Formula	Space group	Case	Method	(ρλ)_ab [10⁻¹⁶ Ω m²]	(ρλ)_c [10⁻¹⁶ Ω m²]
Ti-Mo-Cu compound Ti₂MoCu	P4/mmm	on the lattice of Ti2MoAl	r²SCAN	8.972	9.989
La-Pd-Au-Ag compound LaPdAuAg	R3m	-	r²SCAN	15.12	33.31